IrPb in Cmcm by hybrid DFT (HSE06) => cell volume V (8 atoms) 165.4 Å³, volume per atom 20.67 Å³
Cu3Sc2GaO6 in C2/m by PET-OMAD-S (machine-learned potential) => volume of the unit cell (24 atoms) 288.5 Å³, volume per atom 12.02 Å³
Hf2SnSb3 in P-4m2 by N12 => cell volume (6 atoms) 135.2 Å³
EuPd2P2 in I4/mmm by DFT (r2SCAN) => cell volume 171.2 Å³, number of formula units Z 2, volume per atom 17.12 Å³
Ta2Ir5RuC4 in I4/mmm by MACE-MPA-0 (machine-learned potential) => unit cell volume 286.3 Å³, number of atoms in the cell 24
Lu2TaNbO8 in P2 by DFT (r2SCAN) => cell volume 142.5 Å³, number of atoms in the cell 12
Mo3N4 in Pbcn by DFT (r2SCAN) => unit-cell volume (Z = 4) 299.0 Å³
CdHgZnTe3 in Imm2 by Stillinger-Weber (force field) => unit cell volume 382.8 Å³, number of atoms in the cell 12, volume per atom 31.90 Å³
SrCaCd4Bi4 in P2/m by PET-MAD-S 1.6 (machine-learned potential) => volume of the unit cell 319.2 Å³, number of atoms in the cell 10
TaMo2SiC4 in P3m1 by optB86b-vdW => cell volume V 98.36 Å³, number of formula units Z 1
CsBi2 in Fd-3m by SevenNet-l3i5 (machine-learned potential) => cell volume V 947.3 Å³, number of formula units Z 8, volume per atom 39.47 Å³
RuPtPdCu in F-43m by MACE-MPA-0 (machine-learned potential) => unit cell volume (Z = 4) 235.0 Å³